Simulation summary

Within HSE06 + spin-orbit coupling, HfS2 (R-3m) is found to have an intrinsic Seebeck coefficient along the a axis at 900 K of -494 μV K⁻¹ and a thermoelectric power of the undoped crystal parallel to the c axis at 900 K of 202 μV K⁻¹.
K2CdGeO4 (I-4) was studied in vdW-DF-C09, where its volume equals 16 Å³ per atom.